First-principles data

LaRuH5 (space group P21/m, #11)
functional: DFT (r2SCAN)
states at the Fermi level: 0.17 per eV per atom